Computed values

Calculations on Sc₅HfAu₆ (space group Immm) with DFT-r2SCAN yield an ε′(633 nm) of -2.1 and an ε_2 at 633 nm of 7.9.